| Crystal | Method | Relative volume change upon formation from the pure elements [%] | Formation enthalpy [eV/atom] | Energy with respect to the most stable combination of other phases [eV/atom] |
|---|---|---|---|---|
| Cu3Sn in which Au and In respectively replace 6 of 30 Cu and 2 of 10 Sn atoms | r²SCAN | -7.96 | -0.0218 | 0.059 |